First-principles data

When As2La2O2PdTi (space group P-4m2, tetragonal) is calculated with r2SCAN meta-GGA, the ΔE_hull is 0.0 meV atom⁻¹, the cohesive energy of the solid is 5.79 eV atom⁻¹ and the crystallographic density Dx is 6.65 g/cm^3.